Computed values

formula & symmetry & functional & remark & result \\
\hline
PdHfRb2As2 & P-4m2, #115 & r2SCAN+rVV10 & - & unit-cell volume 158.9 Å³; number of atoms in the cell 6 \\
Mn6FePd & Pm-3 & PET-OMat-S (machine-learned potential) & not the ground state & volume of the conventional unit cell 92.99 Å³; number of formula units Z 1 \\
SiNBr & Pca21, #29 & r2SCAN+rVV10 & - & unit-cell volume (Z = 4) 225.0 Å³ \\
K2Li2HfSe4 & C2/m & DFT (r2SCAN) & - & conventional cell volume (18 atoms) 436.0 Å³ \\
SbTe4 & P21/m & rev-vdW-DF2 & - & conventional cell volume (Z = 2) 323.9 Å³ \\
GaBP2 & P3m1 & MS2 & - & unit-cell volume 63.74 Å³; number of formula units Z 1 \\
AlInPSb & P3m1, #156 & BLYP & - & volume of the conventional unit cell 119.1 Å³; number of formula units Z 1 \\
In2Ag2MgSr & P-3m1, #164 & DFT-LDA & - & unit cell volume 138.8 Å³; number of atoms in the cell 6 \\
TiSn2O4 & P42/mbc, #135 & hybrid DFT (HSE06) & - & conventional cell volume (28 atoms) 431.1 Å³ \\
Pd3Cs2Se4 & Fmmm, #69 & DFT (r2SCAN) & - & volume of the conventional unit cell (36 atoms) 1065 Å³; volume per atom 29.57 Å³ \\
TiTl4O4 & P42/n, #86 & r2SCAN+rVV10 & - & cell volume V 378.5 Å³; number of atoms in the cell 18 \\
Al2MgSiO6 & R3, #146 & DFT (r2SCAN) & - & volume of the conventional unit cell (hexagonal axes) 257.3 Å³; number of atoms in the cell 30; volume per atom 8.577 Å³ \\
In2HgTe4 & I-42m, #121 & r2SCAN+rVV10 & - & volume of the unit cell (14 atoms) 489.4 Å³; volume per atom 34.96 Å³ \\
InTi3 & Imm2, #44 & DFT (PBEsol) & - & volume of the conventional unit cell 141.2 Å³; number of atoms in the cell 8 \\
V2RaN4 & I4/mmm, #139 & DFT (r2SCAN) & - & unit cell volume (14 atoms) 207.1 Å³ \\
Tl2ZnSe4 & P-42m, #111 & DFT (r2SCAN) & - & conventional cell volume 200.0 Å³; number of atoms in the cell 7 \\
Fe2NbTi3 & P4/mmm, #123 & DFT (r2SCAN) & - & cell volume V (Z = 1) 85.92 Å³ \\
MnGeO2 & C2/c, #15 & r2SCAN+U & - & volume of the conventional unit cell (Z = 4) 211.2 Å³ \\
PdZr2Se6 & C2/m, #12 & DFT (PBEsol) & - & unit cell volume 376.0 Å³; number of atoms in the cell 18 \\
WMg2O5 & Cmcm, #63 & DFT (r2SCAN) & - & unit cell volume (32 atoms) 383.0 Å³ \\
C16H11IO & P1, #1 & r2SCAN+D3(BJ) & - & unit cell volume (29 atoms) 315.5 Å³ \\
Bi2O2Se & I4/mmm, #139 & r2SCAN+rVV10 & - & unit cell volume 184.0 Å³; number of formula units Z 2; volume per atom 18.40 Å³ \\
IrAgF6 & P42/mcm, #132 & DFT (r2SCAN) & - & volume of the unit cell 222.9 Å³; number of atoms in the cell 16; volume per atom 13.93 Å³ \\
Zr2Sn & P-62m & DFT (r2SCAN) & - & volume of the unit cell (9 atoms) 207.9 Å³ \\